DFT results

Compound & Space group & Theory & Result \\
\hline
PdRbCsC$_2$ & P3m1 & MS0 & cell volume V 143.4 Å³; number of atoms in the cell 5 \\
Ga$_3$InP$_3$Sb & P3m1 & DFT-r2SCAN & cell volume V 189.4 Å³; number of formula units Z 1 \\